Simulation summary

Measurements on MnO2 (phase not stated) find a thermal conductivity of 7.234 W/(m K) (298 K). r²SCAN+U predicts that R-MnO2 (at 300 K) has a lattice thermal conductivity (a) of 44 W/(m K), a lattice thermal conductivity (b) of 110 W/(m K) and a lattice thermal conductivity (c) of 39 W/(m K).

r²SCAN+rVV10 gives K2PtSeS (space group Imm2, orthorhombic) a mean electron effective mass of 0.63 electron masses.

r²SCAN predicts that TaNb2Si2 (space group P4/mbm, tetragonal) has a field gradient Vzz (Ta) of -0.83 ×10²¹ V/m², a field gradient's asymmetry (Ta) of 0.00, a quadrupole coupling size (Ta) of 63.3 MHz, a highest NQR line (Ta) of 13.6 MHz, a field gradient Vzz (Nb) of -2.60 ×10²¹ V/m² and a field gradient's asymmetry (Nb) of 0.31.

r²SCAN predicts that a neutral P vacancy in PdP2O6 (space group Pmna) (P-rich) has a unrelaxed formation energy of 13.77 eV.

GGA-PBEsol predicts that LuCr2AlO6 (space group R3) (on the lattice of ScCr2AlO6) has an elastic constant C44 of 122.7 GPa, a largest spin moment on one atom of 2.487 μB, a Poisson's ratio (Hill average) of 0.324, a longitudinal speed of sound in a polycrystal of 7.443 km/s, a transverse speed of sound in a polycrystal of 3.797 km/s and an elastic Debye temperature of 592.8 K.

r²SCAN with HSE06 band edges gives K replacing Ba in BaGa4O7 (space group Pmn2_1, orthorhombic) (in the growth that favours it most) (remark: further charges may be stable) a formation energy with Fermi level at valence band top (charge 0) of 1.81 eV and a formation energy with Fermi level at valence band top (charge -1) of 3.20 eV.

r²SCAN with HSE06 band edges gives N replacing S in Ag2BeSnS4 (space group I-4, tetragonal) a unpaired electrons (charge 0) of 1 and a unpaired electrons (charge -1) of 0.00.

r²SCAN gives RbLiBeH4 (space group P2_1/m, monoclinic) an electrons per atom (filled shells, Rb 4p) of 6.0, a band centre from the valence band top (filled shells, Rb 4p) of -9.50 eV, an electrons per atom (filled shells, H 1s) of 1.2 and a band centre from the valence band top (filled shells, H 1s) of -1.38 eV.

r²SCAN gives YCo2SiP (space group I4mm, tetragonal) a states at the Fermi level per eV per atom of its element (Y 4d) of 0.37, a states at the Fermi level per eV per atom of its element (Co 3d) of 0.55, a states at the Fermi level per eV per atom of its element (Si 3p) of 0.19 and a states at the Fermi level per eV per atom of its element (P 3p) of 0.14.

r²SCAN gives Ca2Ga2Sn2O9 (space group Pbcn, orthorhombic) an electron density of states mass of 0.35 m_e, an effective density of conduction states at 300 K of 5.2e+18 per cm³, a distance to the next conduction band of 0.79 eV, a hole mass of 4.1 m_e, a hole density of states mass of 4.1 m_e and an effective density of valence states at 300 K of 2e+20 per cm³.

HSE predicts that ordered RbInSe1.5S0.5 (space group Pm, monoclinic) has a mean distance from S to its 3 nearest neighbours of 2.709 Å and a mean distance from Se to its 3 nearest neighbours of 2.781 Å.

r²SCAN predicts that Cu2SF (space group Imma) has a field gradient Vzz (S) of 3.56 ×10²¹ V/m², a field gradient's asymmetry (S) of 0.05, a quadrupole coupling size (S) of 5.97 MHz, a highest NQR line (S) of 2.99 MHz, a field gradient Vzz (F) of 9.36 ×10²¹ V/m² and a field gradient's asymmetry (F) of 0.09.

r²SCAN+rVV10 gives Rb2Tl2SnBr6 (space group C2/m) a distance to the next valence band of 0.68 eV.

PBEsol+DMFT predicts that 3R-Nb2CS2 (+1.6% uniaxial strain along [11-20], other dimensions held) has a largest lasting moment of a d shell in the paramagnet of 0.044 μB, a largest instantaneous moment of a d shell of 1.661 μB and a mass enhancement of the quasiparticles of 1.046.

r²SCAN gives Sc2Zn3Sn3 (space group Pmmm, orthorhombic) a calculated band gap of 0.00 eV.

r²SCAN gives AgH2F3 (space group C2/c) an electron mass (at 4° from the normal to the bc plane) of 0.51 m_e, an electron mass (along b) of 0.53 m_e and an electron mass (at 4° from c) of 0.65 m_e.